DFT results

* Mg5Pd6Sb [Cmmm]: r2SCAN average volume of magnesium atoms by Bader partitioning 5.6 Å³, average volume of palladium atoms by Bader partitioning 24.3 Å³, average volume of antimony atoms by Bader partitioning 20.1 Å³
* TiAg$_{2}$ [P4/nmm, no. 129]: r2SCAN plasma frequency ω$_{p}$ 4.94 eV, Fermi velocity v$_{F}$ (rms) 5.40 ×10⁵ m/s, λ × ρ$_{0}$ 13.2 ×10⁻¹⁶ Ω m², lowest free-carrier plasma energy 4.49 eV, largest principal value of ω$_{p}$ 5.14 eV, product of bulk resistivity and mean free path (ρ$_{0λ}$) along the optimal axis 12.8 ×10⁻¹⁶ Ω m²
* Gd$_{3}$IrGa$_{2}$AlGe$_{2}$ [Amm2, no. 38]: r2SCAN main component V$_{zz}$ of the EFG tensor at Ga -9.70 ×10²¹ V/m², asymmetry parameter of the electric field gradient at Ga 0.35, size of the Ga NMR quadrupolar coupling C$_{Q}$ 40.1 MHz, highest ν$_{NQR}$(Ga) 20.5 MHz, main component V$_{zz}$ of the EFG tensor at Al -3.59 ×10²¹ V/m², asymmetry parameter of the electric field gradient at Al 0.31
* Zr$_{3}$Si$_{2}$ [P4/mbm, no. 127]: r2SCAN interband contribution to ε$_{2}$ at 3 eV 14, interband contribution to ε$_{2}$ at 5 eV 11
* Ca$_{2}$Au$_{3}$P [Pmm2, no. 25]: r2SCAN R(450 nm) 41 %, R(550 nm) 35 %, R(633 nm) 37 %, R(650 nm) 39 %
* NaAgMoBr6 [P-31c]: r²SCAN+U+rVV10 main component V$_{zz}$ of the EFG tensor at Na 0.154 ×10²¹ V/m², asymmetry parameter of the electric field gradient at Na 0.00, size of the Na NMR quadrupolar coupling C$_{Q}$ 0.386 MHz, highest ν$_{NQR}$(Na) 0.193 MHz, main component V$_{zz}$ of the EFG tensor at Ag -0.53 ×10²¹ V/m², asymmetry parameter of the electric field gradient at Ag 0.00
* Y$_{3}$Mg$_{2}$ [R-3c, no. 167]: r2SCAN mean atomic volume 29.3 Å3/atom
* BaCa$_{2}$V$_{2}$O$_{8}$ [P-3, no. 147]: r²SCAN+U magnetic moment 0.00 μ_B/atom
* 4H-SiC, ($\mathrm{Mg_{Si}}$–$\mathrm{Al_{Si}}$) defect complex: HSE06 pairing energy (p-type limit, E$_{F}$ = E$_{v}$, energy released on pairing) 0.22 eV, pairing energy (E$_{F}$ = E$_{v}$ + E$_{g}$/2, energy released on pairing) -0.70 eV, pairing energy (n-type limit, E$_{F}$ = E$_{c}$, energy released on pairing) -0.95 eV, pairing energy (neutral defects, energy released on pairing) 0.54 eV
* Ca$_{6}$GeSi$_{2}$ [Immm, no. 71]: r2SCAN interstitial electron count per f.u. 0.77
* Ba$_{2}$Rh$_{3}$InSn$_{4}$ [P-4m2, no. 115]: r2SCAN Ba 5p orbital occupancy per atom 6.0, band center ε_5p − E$_{F}$ of occupied Ba states -13.34 eV, Rh 4d orbital occupancy per atom 8.6, band center ε_4d − E$_{F}$ of occupied Rh states -1.92 eV, In 5s orbital occupancy per atom 1.1, band center ε_5s − E$_{F}$ of occupied In states -6.20 eV
* KSbIF$_{3}$ [P-1, no. 2]: r2SCAN ΔE$_{hull}$ 0.0 meV per atom, cohesive energy 3.49 eV/atom, crystal density 4.19 g/cm³, energy of formation including the spin-orbit interaction -2.261 eV/atom